{"formula": "chalcopyrite zinc silicon phosphide", "sg": "I-42d", "xc": "full matrix elements in PBEsol, on HSE06's bands", "μh from full matrix elements [cm²/Vs]": 380}